| Compound | Space group | System | experimental value | Functional | Remark | net magnetic moment μ [μB/atom] |
|---|---|---|---|---|---|---|
| Fe2Ga5Y4 | P2/m, monoclinic | - | - | r²SCAN | - | 0.00 |
| HfO8Sr6 | Fm-3m, cubic | - | - | HSE | - | 0.00 |
| Co2Hf2Zn | Immm, orthorhombic | - | - | r²SCAN | - | 0.00 |
| SrLa2CoO6 | P21/c | - | - | r2SCAN+U | the magnetic order is undecided | 0.10 |
| Ag3NiF6 | P21/c | - | - | r2SCAN+U | - | 0.10 |
| monoclinic AgO | - | - | - | HSE | - | 0.00 |
| As2CCo6 | P-31m, trigonal | at 10 GPa | - | TASK | - | 0.79 |
| AuSbSr | P63/mmc, hexagonal | - | - | r²SCAN | - | 0.00 |
| Co5P2Si | P1, triclinic | - | - | r2SCAN+rVV10 | the magnetic order is undecided | 0.06 |
| CrF6Ge2 | P-1, triclinic | - | - | r2SCAN+rVV10 | - | 0.44 |
| LiO6VWY | P42/n, tetragonal | - | - | r2SCAN+U | - | 0.00 |
| K3O8P2V | P-3m1, trigonal | - | - | r2SCAN+U | - | 0.00 |
| TiAu3 | Pmmn | - | - | GGA-PBEsol | - | 0.00 |
| Co2Y | P6/mmm, hexagonal | - | Co2Y (amorphous): saturation moment per atom = 1.07 μB (approximate, moment per Co atom) | r²SCAN | - | 0.00 |
| Mn4PtZr5 | P4/mmm, tetragonal | - | - | r²SCAN | - | 0.00 |
| La3Si2 | Immm, orthorhombic | - | - | r²SCAN | - | 0.20 |
| As4Cu3MnSr2 | P-4m2, tetragonal | - | - | r²SCAN | - | 0.00 |
| In2O3 | Pbcn | - | - | HSE | - | 0.00 |
| CrRhV3 | C2/m, monoclinic | - | - | r²SCAN | - | 0.12 |
| BiNiTi3 | P21/m, monoclinic | - | - | r²SCAN | - | 0.00 |
| BiO4Ru | C2, monoclinic | - | - | r2SCAN+rVV10 | - | 0.00 |
| TiFeNiAl | F-43m | +1.5% biaxial strain in the (001) plane | - | DFT-LDA | - | 0.00 |
| L12 Fe3Ga | Pm-3m | spins parallel | - | SOGGA | - | 1.71 |
| MgSc5Si | C2/m, monoclinic | - | - | r²SCAN | the magnetic order is undecided | 0.00 |